Computed values

r2SCAN+U run on LaMnO6SbSr [Pc] finished: main component Vzz of the EFG tensor at Sr = -5.09 ×10²¹ V/m², strontium electric field gradient (EFG) asymmetry parameter = 0.40, magnitude of e²qQ/h at the Sr site = 37.5 MHz, highest zero-field quadrupole resonance frequency of the Sr nuclei = 6.18 MHz, main component Vzz of the EFG tensor at La = -11.4 ×10²¹ V/m², lanthanum electric field gradient (EFG) asymmetry parameter = 0.31
r2SCAN run on Cu2CdSiSe2S2 [C2] finished: main component Vzz of the EFG tensor at Cu = -1.56 ×10²¹ V/m², copper electric field gradient (EFG) asymmetry parameter = 0.64, magnitude of e²qQ/h at the Cu site = 8.27 MHz, highest zero-field quadrupole resonance frequency of the Cu nuclei = 4.41 MHz, main component Vzz of the EFG tensor at Cd = 7.12 ×10²¹ V/m², cadmium electric field gradient (EFG) asymmetry parameter = 0.02
r2SCAN+rVV10 run on AcCsTe4 [P4/nbm] finished: main component Vzz of the EFG tensor at Te = 76.0 ×10²¹ V/m², tellurium electric field gradient (EFG) asymmetry parameter = 0.09
r2SCAN run on O6TlV2 [C2/m] finished: main component Vzz of the EFG tensor at Tl = -6.55 ×10²¹ V/m², thallium electric field gradient (EFG) asymmetry parameter = 0.73, main component Vzz of the EFG tensor at V = 1.77 ×10²¹ V/m², vanadium electric field gradient (EFG) asymmetry parameter = 0.40, magnitude of e²qQ/h at the V site = 2.23 MHz, highest zero-field quadrupole resonance frequency of the V nuclei = 0.470 MHz
r2SCAN+U run on Cs2F6V [Immm] finished: main component Vzz of the EFG tensor at Cs = -0.85 ×10²¹ V/m², cesium electric field gradient (EFG) asymmetry parameter = 0.34, magnitude of e²qQ/h at the Cs site = 0.070 MHz, highest zero-field quadrupole resonance frequency of the Cs nuclei = 0.015 MHz, main component Vzz of the EFG tensor at V = 11.2 ×10²¹ V/m², vanadium electric field gradient (EFG) asymmetry parameter = 0.14
r2SCAN run on GePd5Sc2 [Pbam] finished: main component Vzz of the EFG tensor at Sc = -0.47 ×10²¹ V/m², scandium electric field gradient (EFG) asymmetry parameter = 0.71, magnitude of e²qQ/h at the Sc site = 2.48 MHz, highest zero-field quadrupole resonance frequency of the Sc nuclei = 0.504 MHz, main component Vzz of the EFG tensor at Ge = 5.43 ×10²¹ V/m², germanium electric field gradient (EFG) asymmetry parameter = 0.95
r2SCAN+U run on MgCrTi(PO4)3 [R3c] finished: main component Vzz of the EFG tensor at P = 1.97 ×10²¹ V/m², phosphorus electric field gradient (EFG) asymmetry parameter = 0.83
r2SCAN+U run on F6Fr2KMn [I4/mmm] finished: main component Vzz of the EFG tensor at Fr = 6.59 ×10²¹ V/m², francium electric field gradient (EFG) asymmetry parameter = 0.00, main component Vzz of the EFG tensor at K = -1.40 ×10²¹ V/m², potassium electric field gradient (EFG) asymmetry parameter = 0.00, magnitude of e²qQ/h at the K site = 2.04 MHz, highest zero-field quadrupole resonance frequency of the K nuclei = 1.02 MHz
r2SCAN+rVV10 run on AlAs2LiRb2 [Ibam] finished: main component Vzz of the EFG tensor at Rb = -1.37 ×10²¹ V/m², rubidium electric field gradient (EFG) asymmetry parameter = 0.00, magnitude of e²qQ/h at the Rb site = 4.42 MHz, highest zero-field quadrupole resonance frequency of the Rb nuclei = 2.21 MHz, main component Vzz of the EFG tensor at Li = 0.12 ×10²¹ V/m², lithium electric field gradient (EFG) asymmetry parameter = 0.13
r2SCAN run on Ba5In5Si [P-6m2] finished: main component Vzz of the EFG tensor at Si = -0.80 ×10²¹ V/m², silicon electric field gradient (EFG) asymmetry parameter = 0.00
r2SCAN+U run on Br8Pu3Tl [R-3m] finished: main component Vzz of the EFG tensor at Tl = -7.04 ×10²¹ V/m², thallium electric field gradient (EFG) asymmetry parameter = 0.09
r2SCAN run on GdNi3Al9 [R32] finished: main component Vzz of the EFG tensor at Gd = -0.38 ×10²¹ V/m², gadolinium electric field gradient (EFG) asymmetry parameter = 0.00, magnitude of e²qQ/h at the Gd site = 11.8 MHz, highest zero-field quadrupole resonance frequency of the Gd nuclei = 5.90 MHz, main component Vzz of the EFG tensor at Ni = 0.75 ×10²¹ V/m², nickel electric field gradient (EFG) asymmetry parameter = 0.24
r2SCAN run on Ag2HgS3SeSi [Cm] finished: main component Vzz of the EFG tensor at Ag = -6.03 ×10²¹ V/m², silver electric field gradient (EFG) asymmetry parameter = 0.86, main component Vzz of the EFG tensor at Si = 0.83 ×10²¹ V/m², main component Vzz of the EFG tensor at Se = -25.5 ×10²¹ V/m², selenium electric field gradient (EFG) asymmetry parameter = 0.72
r2SCAN+U run on Sr4Fe3ReO12 [Im-3m] finished: main component Vzz of the EFG tensor at Re = 0.00 ×10²¹ V/m²
r2SCAN+rVV10 run on Li3PuSe8Y3 [R-3m] finished: main component Vzz of the EFG tensor at Li = 0.018 ×10²¹ V/m², lithium electric field gradient (EFG) asymmetry parameter = 0.12, magnitude of e²qQ/h at the Li site = 0.018 MHz, highest zero-field quadrupole resonance frequency of the Li nuclei = 0.009 MHz, main component Vzz of the EFG tensor at Y = 1.06 ×10²¹ V/m², yttrium electric field gradient (EFG) asymmetry parameter = 0.49
r2SCAN run on CrLaP2Ru [I-4m2] finished: main component Vzz of the EFG tensor at P = -2.17 ×10²¹ V/m², phosphorus electric field gradient (EFG) asymmetry parameter = 0.72